Simulation summary

We ran r2SCAN meta-GGA on Pd5Zn2In2 (P-3m1) and found that its cell volume is 141.4 Å³ and its number of atoms in the cell is 9.
We ran r2SCAN meta-GGA on YMnNi4 (F-43m) and found that its cell volume (Z = 4) is 326.6 Å³.
We ran PET-OMat-S (machine-learned potential) on Pt2Ga3 (C2/m) and found that its volume of the unit cell is 170.5 Å³ and its number of atoms in the cell is 10.
We ran r2SCAN meta-GGA on Ti6Sn5 (Immm) and found that its unit cell volume (Z = 4) is 860.2 Å³.
When Ti3GaAl2 (C2/m) is calculated with r2SCAN meta-GGA, the volume of the unit cell (12 atoms) is 190.0 Å³ and the volume per atom is 15.83 Å³.
We ran OFR2 on body-centered cubic gold and found that its unit-cell volume is 34.41 Å³ and its number of atoms in the cell is 2.
When Co3Mn (Pm-3m) is calculated with MEAM (force field), the cell volume (Z = 1) is 44.66 Å³.
When Y2HfNb (Pmm2) is calculated with PET-MAD-S 1.6 (machine-learned potential), the unit cell volume (Z = 1) is 101.2 Å³ and the volume per atom is 25.30 Å³.
When TaNbCN (Pmn21) is calculated with MACE-MPA-0 (machine-learned potential), the volume of the conventional unit cell (8 atoms) is 88.01 Å³ and the volume per atom is 11.00 Å³.
When Sr4HfSb4 (P-43n) is calculated with r2SCAN+rVV10, the cell volume V is 2638 Å³ and the number of atoms in the cell is 72.
When LaSc18Hf5N24 (P-3m1) is calculated with r2SCAN meta-GGA, the cell volume (48 atoms) is 560.6 Å³.
We ran PET-OMAD-S (machine-learned potential) on SnWTe4 (P2/m) and found that its cell volume V (6 atoms) is 168.2 Å³.
When PbGe3Te12 (I4/mmm) is calculated with r2SCAN meta-GGA, the cell volume is 984.7 Å³ and the number of atoms in the cell is 32.
We ran HSE06 hybrid DFT on Cd3Pt4In (I4/mmm) and found that its unit cell volume (16 atoms) is 274.3 Å³ and its volume per atom is 17.14 Å³.
We ran r2SCAN meta-GGA on Ca2HfBiO6 (R3) and found that its unit-cell volume (hexagonal axes) is 419.8 Å³ and its number of formula units Z is 3.
When CBiO3 (R-3m) is calculated with r2SCAN+rVV10, the unit cell volume (hexagonal axes) is 398.9 Å³, the number of atoms in the cell is 30 and the volume per atom is 13.30 Å³.